Calculated properties

LDA predicts that tetragonal LaVO4 (space group I41/amd) has a cell volume of 347.6 Å³, a number of formula units Z of 4 and a volume per atom of 14.48 Å³.